Simulation summary

Compound	Space group	System	Functional	Remark	Cleavage energy [J/m²]
monoclinic PtSn2V2Se10	Cm	nanosheet, 1L	rVV10	not the ground state; doubtful	0.43